{"compound": "tetragonal AgCu₄", "space_group": "P4/nmm", "method": "r2SCAN meta-GGA", "volume [Å³ per atom]": 12.7}
{"compound": "trigonal Sn₃Rb₆Cl₁₄", "space_group": "P3", "method": "r2SCAN+rVV10", "energy above hull [meV/atom]": 90, "cohesive energy [eV/atom]": 3.23, "density [g/cm³]": 2.76, "formation energy with spin-orbit coupling [eV/atom]": -1.762}
{"compound": "triclinic PtO₂F₂", "space_group": "P-1", "method": "rVV10", "lowest optical phonon at the zone centre (negative if imaginary) [cm⁻¹]": 104.4}
{"compound": "zircon-type calcium chromate", "method": "r2SCAN meta-GGA", "static dielectric constant": 8.0}
{"compound": "trigonal CrSeS", "space_group": "P-3m1", "method": "r2SCAN+SOC", "orbital moments (spins along a, Se) [μB]": 0.003}
{"compound": "monoclinic Pu₃UCe₂N₆", "space_group": "C2/m", "method": "r2SCAN meta-GGA", "volume [Å³ per atom]": 15.6}
{"compound": "Cu5SnO4(BO3)2", "space_group": "P21/c", "method": "r2SCAN shifted to the HSE06 gap", "onset of direct absorption at 1 per μm [eV]": 3.58, "calculated onset above band gap [eV]": 0.18, "onset of direct absorption at 10 per μm [eV]": 3.81, "direct absorption at 589 nm [per μm]": 0.00, "efficiency of an ideal solar cell 0.5 μm thick by direct absorption [%]": 1.0}
{"compound": "tetragonal Zn₂Ni₂₁B₂₀", "space_group": "I4/mmm", "method": "r2SCAN meta-GGA", "reflectance (450 nm) [%]": 42, "reflectance (550 nm) [%]": 47, "reflectance (633 nm) [%]": 43, "reflectance (650 nm) [%]": 43}
{"compound": "hexagonal Be₃ZnRbF₉", "space_group": "P-6c2", "method": "r2SCAN meta-GGA", "electron Frohlich coupling": 4.55, "electron polaron binding [meV]": 236, "electron polaron mass [m_e]": 2.0, "mean longitudinal polar phonon [meV]": 48}
{"compound": "monoclinic W₂Y₂Ge₂C", "space_group": "C2/m", "method": "r2SCAN meta-GGA", "plasma frequency [eV]": 3.00, "rms Fermi velocity [×10⁵ m/s]": 5.05, "resistivity times mean free path [×10⁻¹⁶ Ω m²]": 29.4, "lowest plasma frequency [eV]": 2.77, "highest plasma frequency [eV]": 3.15, "resistivity times mean free path along best axis [×10⁻¹⁶ Ω m²]": 26.6}
{"compound": "interface between crystalline V₃ZrN₄ and hafnium oxide, with 7 O/nm² at the interface", "method": "r2SCAN meta-GGA", "remark": "a learned potential made the glass; this method failed its lab check", "effective work function [eV]": 5.224}
{"compound": "double perovskite strontium aluminum tantalate", "space_group": "Fm-3m", "method": "r2SCAN meta-GGA", "formation energy [eV per atom]": -3.38}
{"compound": "trigonal LaLi₃As₂", "space_group": "P-3m1", "method": "r2SCAN+rVV10", "shear modulus [GPa]": 43, "Young's modulus [GPa]": 103}
{"compound": "orthorhombic CaGa₂O₄ (calcium gallate)", "space_group": "Pna2₁", "system": "F_{O} center, site 4a at 0.09 0.13 0.52, in the growth that favours it most", "method": "r2SCAN with HSE06 band edges", "formation energy with Fermi level in mid gap [eV]": 0.10}
{"compound": "monoclinic MnBiSe₃", "space_group": "P2₁/m", "system": "at 300 K", "method": "r2SCAN+rVV10", "frequency below which heat is carried in 100 nm grains (50%) [cm-1]": 36, "frequency below which heat is carried in 100 nm grains (90%) [cm-1]": 103}
{"compound": "tetragonal ZnPd₃Y₂Si₄", "space_group": "P-4m2", "method": "r2SCAN meta-GGA", "states at the Fermi level per eV per atom of its element (Y 4d)": 0.44, "states at the Fermi level per eV per atom of its element (Pd 4d)": 0.15, "states at the Fermi level per eV per atom of its element (Zn 3d)": 0.013, "states at the Fermi level per eV per atom of its element (Si 3p)": 0.27}
{"compound": "rhombohedral PtMnF₆", "space_group": "R-3", "method": "DFT (PBEsol)", "formation energy [eV per atom]": -1.76}
{"compound": "rhombohedral Zn₅PbS₄Te₂", "space_group": "R3", "method": "HSE06 hybrid DFT", "calculated smallest direct gap [eV]": 2.985, "median energy of the optical transitions [eV]": 6.040}
{"compound": "monoclinic CoTi₃Te", "space_group": "P2₁/m", "method": "r2SCAN meta-GGA", "states at the Fermi level [per eV per atom]": 0.61}
{"compound": "rhombohedral Ga₁₃Cs₃As₁₀", "space_group": "R-3", "method": "DFT (PBEsol)", "formation energy [eV per atom]": -0.29}
{"compound": "tetragonal CuRhMg₄", "space_group": "I422", "method": "HSE06 hybrid DFT", "remark": "without LO-TO splitting", "highest zone-center phonon [cm⁻¹]": 283}
{"compound": "tetragonal Bi₅AuBa₈", "space_group": "I-4", "method": "r2SCAN+rVV10", "energy above hull [meV/atom]": 11, "cohesive energy [eV/atom]": 3.60, "density [g/cm³]": 6.65, "formation energy with spin-orbit coupling [eV/atom]": -1.126}
{"compound": "chalcopyrite copper indium diselenide", "method": "r2SCAN meta-GGA", "lattice constant a [Å]": 5.800, "lattice constant c [Å]": 11.665, "experiment": "a = 5.785, c = 11.57 Å (chalcopyrite, 298 K)"}
{"compound": "trigonal GaCeBr", "space_group": "P-3m1", "method": "r2SCAN+rVV10", "electron effective mass [electron masses]": 0.72}